DFT results

At the anisotropic Eliashberg theory in r2SCAN level, VMo (space group #227) (spin-orbit: if heavy) shows an anisotropic Eliashberg Tc (r2SCAN, with any spin-orbit correction) of 0.2 K. According to anisotropic Eliashberg theory in r2SCAN, Nb2SiC (space group #194) (spin-orbit: if heavy) has an anisotropic Eliashberg Tc (r2SCAN, with any spin-orbit correction) of 0.3 K.